First-principles data

## Cu₆GeMoS₈ (P6₃mc), at 300 K
DFT (r2SCAN) results
κ_L along a in a single 100 nm grain: 2.7 W/(m K)
grain-interior phonon thermal conductivity parallel to b at 100 nm grain size: 2.7 W/(m K)
κ_L along c in a single 100 nm grain: 2.2 W/(m K)

## Cu2Cr3HfSe8 (R-3m), at 300 K
DFT (r2SCAN) results
remark: metallic, and in good metals electrons carry most of the heat; the lattice part leaves out scattering by electrons, so may be too high
κ_L along a in a single 100 nm grain: 2.7 W/(m K)
grain-interior phonon thermal conductivity parallel to b at 100 nm grain size: 2.7 W/(m K)
κ_L along c in a single 100 nm grain: 2.1 W/(m K)

## CoYTeO₆ (P3̄1c), at 600 K
r2SCAN+U results
κ_L along a in a single 100 nm grain: 5.6 W/(m K)
grain-interior phonon thermal conductivity parallel to b at 100 nm grain size: 5.6 W/(m K)
κ_L along c in a single 100 nm grain: 3.8 W/(m K)

## MgGaON (Pca21), at 300 K
DFT (r2SCAN) results
κ_L along a in a single 100 nm grain: 22 W/(m K)
grain-interior phonon thermal conductivity parallel to b at 100 nm grain size: 16 W/(m K)
κ_L along c in a single 100 nm grain: 30 W/(m K)

## FeAs₄ (C2/m), at 600 K
DFT (r2SCAN) results
κ_L along a in a single 100 nm grain: 7.9 W/(m K)
grain-interior phonon thermal conductivity parallel to b at 100 nm grain size: 9.3 W/(m K)
κ_L along c in a single 100 nm grain: 6.3 W/(m K)

## post-perovskite calcium ruthenium trioxide, at 300 K
DFT (r2SCAN) results
κ_L along a in a single 100 nm grain: 19 W/(m K)
grain-interior phonon thermal conductivity parallel to b at 100 nm grain size: 5.3 W/(m K)
κ_L along c in a single 100 nm grain: 9.7 W/(m K)

## VB2O4 (C2/c), at 600 K
r2SCAN+U results
κ_L along a in a single 100 nm grain: 11 W/(m K)
grain-interior phonon thermal conductivity parallel to b at 100 nm grain size: 13 W/(m K)
κ_L along c in a single 100 nm grain: 16 W/(m K)

## Ba₂SiO₂S₂ (P2₁/m), at 300 K
DFT (r2SCAN) results
κ_L along a in a single 100 nm grain: 1.2 W/(m K)
grain-interior phonon thermal conductivity parallel to b at 100 nm grain size: 2.4 W/(m K)
κ_L along c in a single 100 nm grain: 1.3 W/(m K)

## BaY2PdO5 (P4/mbm), at 600 K
DFT (r2SCAN) results
κ_L along a in a single 100 nm grain: 1.6 W/(m K)
grain-interior phonon thermal conductivity parallel to b at 100 nm grain size: 1.6 W/(m K)
κ_L along c in a single 100 nm grain: 2.1 W/(m K)

## Ca₃BN₃ (P6₃/m), at 600 K
DFT (r2SCAN) results
κ_L along a in a single 100 nm grain: 2.9 W/(m K)
grain-interior phonon thermal conductivity parallel to b at 100 nm grain size: 2.9 W/(m K)
κ_L along c in a single 100 nm grain: 3.8 W/(m K)

## In₂GeS₄ (Pnma), at 300 K
DFT (r2SCAN) results
κ_L along a in a single 100 nm grain: 0.68 W/(m K)
grain-interior phonon thermal conductivity parallel to b at 100 nm grain size: 3.0 W/(m K)
κ_L along c in a single 100 nm grain: 1.1 W/(m K)

## CoY₂GeO₆ (P2₁/c), at 600 K
r2SCAN+U results
κ_L along a in a single 100 nm grain: 2.8 W/(m K)
grain-interior phonon thermal conductivity parallel to b at 100 nm grain size: 2.9 W/(m K)
κ_L along c in a single 100 nm grain: 2.8 W/(m K)

## WPdBaO₆ (P312), at 300 K
DFT (r2SCAN) results
κ_L along a in a single 100 nm grain: 3.3 W/(m K)
grain-interior phonon thermal conductivity parallel to b at 100 nm grain size: 3.3 W/(m K)
κ_L along c in a single 100 nm grain: 2.0 W/(m K)

## TiHfBa₂N₄ (P4mm), at 600 K
DFT (r2SCAN) results
κ_L along a in a single 100 nm grain: 3.2 W/(m K)
grain-interior phonon thermal conductivity parallel to b at 100 nm grain size: 3.2 W/(m K)
κ_L along c in a single 100 nm grain: 1.9 W/(m K)

## Sr2CaF6 (Immm), at 600 K
DFT (r2SCAN) results
κ_L along a in a single 100 nm grain: 2.4 W/(m K)
grain-interior phonon thermal conductivity parallel to b at 100 nm grain size: 2.1 W/(m K)
κ_L along c in a single 100 nm grain: 2.2 W/(m K)

## TbCl₂F (C2/c), at 600 K
DFT (r2SCAN) results
κ_L along a in a single 100 nm grain: 1.2 W/(m K)
grain-interior phonon thermal conductivity parallel to b at 100 nm grain size: 0.93 W/(m K)
κ_L along c in a single 100 nm grain: 1.4 W/(m K)

## NdOCl (P4/nmm), at 300 K
DFT (r2SCAN) results
κ_L along a in a single 100 nm grain: 6.2 W/(m K)
grain-interior phonon thermal conductivity parallel to b at 100 nm grain size: 6.2 W/(m K)
κ_L along c in a single 100 nm grain: 1.5 W/(m K)

## BaZn2As2 (P-3m1), at 300 K
DFT (r2SCAN) results
κ_L along a in a single 100 nm grain: 3.1 W/(m K)
grain-interior phonon thermal conductivity parallel to b at 100 nm grain size: 3.1 W/(m K)
κ_L along c in a single 100 nm grain: 1.8 W/(m K)

## Y₂O₃ (yttrium oxide) (R3̄c), at 600 K
DFT (r2SCAN) results
κ_L along a in a single 100 nm grain: 4.4 W/(m K)
grain-interior phonon thermal conductivity parallel to b at 100 nm grain size: 4.4 W/(m K)
κ_L along c in a single 100 nm grain: 3.9 W/(m K)

## TiAs₂O₇ (titanium pyroarsenate) (C2/c), at 300 K
DFT (r2SCAN) results
κ_L along a in a single 100 nm grain: 4.9 W/(m K)
grain-interior phonon thermal conductivity parallel to b at 100 nm grain size: 3.7 W/(m K)
κ_L along c in a single 100 nm grain: 5.1 W/(m K)

## mullite-type Mn₂LaO₅, at 300 K
r2SCAN+U results
κ_L along a in a single 100 nm grain: 4.2 W/(m K)
grain-interior phonon thermal conductivity parallel to b at 100 nm grain size: 6.1 W/(m K)
κ_L along c in a single 100 nm grain: 7.1 W/(m K)

## TaO₂ (tantalum dioxide) (Pbca), at 300 K
DFT (r2SCAN) results
κ_L along a in a single 100 nm grain: 6.3 W/(m K)
grain-interior phonon thermal conductivity parallel to b at 100 nm grain size: 6.5 W/(m K)
κ_L along c in a single 100 nm grain: 6.7 W/(m K)

## AsP₅ (Cm), at 300 K
r2SCAN+rVV10 results
κ_L along a in a single 100 nm grain: 1.6 W/(m K)
grain-interior phonon thermal conductivity parallel to b at 100 nm grain size: 28 W/(m K)
κ_L along c in a single 100 nm grain: 3.0 W/(m K)

## TlScS2 (P63/mmc), at 300 K
DFT (r2SCAN) results
κ_L along a in a single 100 nm grain: 2.5 W/(m K)
grain-interior phonon thermal conductivity parallel to b at 100 nm grain size: 2.5 W/(m K)
κ_L along c in a single 100 nm grain: 0.71 W/(m K)

## MgIn₂S₄ (magnesium indium sulfide) (I4̄2m), at 300 K
r2SCAN+rVV10 results
κ_L along a in a single 100 nm grain: 5.0 W/(m K)
grain-interior phonon thermal conductivity parallel to b at 100 nm grain size: 5.0 W/(m K)
κ_L along c in a single 100 nm grain: 2.8 W/(m K)

## CuRb₄Si₂O₇ (P1̄), at 300 K
DFT (r2SCAN) results
grain-interior phonon thermal conductivity parallel to b at 100 nm grain size: 0.76 W/(m K)

## Cs2UO4 (I4/mmm), at 300 K
DFT (r2SCAN) results
κ_L along a in a single 100 nm grain: 4.2 W/(m K)
grain-interior phonon thermal conductivity parallel to b at 100 nm grain size: 4.2 W/(m K)
κ_L along c in a single 100 nm grain: 0.96 W/(m K)

## SnCa₂S₄ (Cmmm), at 300 K
r2SCAN+rVV10 results
κ_L along a in a single 100 nm grain: 3.5 W/(m K)
grain-interior phonon thermal conductivity parallel to b at 100 nm grain size: 3.0 W/(m K)
κ_L along c in a single 100 nm grain: 6.2 W/(m K)

## InSbSe2 (R-3m), at 300 K
r2SCAN+rVV10 results
remark: metallic, and in good metals electrons carry most of the heat; the lattice part leaves out scattering by electrons, so may be too high
κ_L along a in a single 100 nm grain: 1.2 W/(m K)
grain-interior phonon thermal conductivity parallel to b at 100 nm grain size: 1.2 W/(m K)
κ_L along c in a single 100 nm grain: 0.84 W/(m K)

## ZrGeSe₃S (Cmc2₁), at 600 K
r2SCAN+rVV10 results
κ_L along a in a single 100 nm grain: 5.8 W/(m K)
grain-interior phonon thermal conductivity parallel to b at 100 nm grain size: 0.39 W/(m K)
κ_L along c in a single 100 nm grain: 1.4 W/(m K)

## W₂SnO₈ (P2/c), at 300 K
DFT (r2SCAN) results
κ_L along a in a single 100 nm grain: 5.5 W/(m K)
grain-interior phonon thermal conductivity parallel to b at 100 nm grain size: 4.1 W/(m K)
κ_L along c in a single 100 nm grain: 5.4 W/(m K)

## LaAsO₃ (P2₁/c), at 600 K
DFT (r2SCAN) results
κ_L along a in a single 100 nm grain: 1.2 W/(m K)
grain-interior phonon thermal conductivity parallel to b at 100 nm grain size: 1.9 W/(m K)
κ_L along c in a single 100 nm grain: 1.9 W/(m K)